compound & space group & theory & result \\
\hline
LaCuAlSi2 & I4mm & r2SCAN+D3(BJ)-ATM & unit-cell volume 181.7 Å³; number of atoms in the cell 10 \\
CaSn2S3 & I4/mmm & mBEEF & unit-cell volume (Z = 2) 294.7 Å³ \\
La3BiSe2 & P-3m1 & DFT (r2SCAN) & unit cell volume 186.9 Å³; number of formula units Z 1 \\
BaSrZn2O2S2 & P3m1 & MACE-MPA-0 (machine-learned potential) & volume of the unit cell 167.2 Å³; number of atoms in the cell 8 \\
Ba4SrSb3O12 & Im-3m & DFT (r2SCAN) & volume of the conventional unit cell 613.6 Å³; number of atoms in the cell 40 \\
3C-SiC & F-43m & PET-OMAD-S (machine-learned potential) & conventional cell volume 82.76 Å³; number of formula units Z 4 \\
Ba4Mg4AsP3O2 & Amm2 & DFT (r2SCAN) & unit cell volume 635.2 Å³; number of formula units Z 2; volume per atom 22.68 Å³ \\
VWTaRu & F-43m & DFT (r2SCAN) & cell volume 242.2 Å³; number of atoms in the cell 16; volume per atom 15.14 Å³ \\
LiAsN2 & Pna21 & DFT (r2SCAN) & unit cell volume 173.4 Å³; number of atoms in the cell 16 \\
CoFBr & P2_1/m & BEEF-vdW & volume of the conventional unit cell 122.0 Å³; number of atoms in the cell 6 \\
In5AlN6 & Cm & GFN1-xTB (tight binding) & unit cell volume 395.1 Å³; number of formula units Z 2; volume per atom 16.46 Å³ \\
BaCdF4 & Cmc21 & DFT (PBEsol) & volume of the conventional unit cell (Z = 4) 407.6 Å³ \\